First-principles data

According to r2SCAN+rVV10, Sr$_7$Bi$_3$O$_2$ (I4/mmm) has a closest Sr–O contact distance of 2.52 Å and a closest Sr–Bi contact distance of 3.37 Å.
At the r2SCAN meta-GGA level, the Mg$_2$CdS$_3$(100) surface (Fdd2) (Mg$_2$CdS$_3$-terminated, with Mg$_2$CdS$_3$ beneath) shows a surface energy per unit area of 0.61 J/m^2.
At the DFT-LDA level, In$_2$AlTeSe$_2$ (Cm) (-1% biaxial strain in the (001) plane) shows a m$_e$* of 0.13 m0.
At the r2SCAN meta-GGA level, Ca$_7$Mg$_2$N$_6$ (C2/m) shows a VB1–VB2 splitting of 0.03 eV.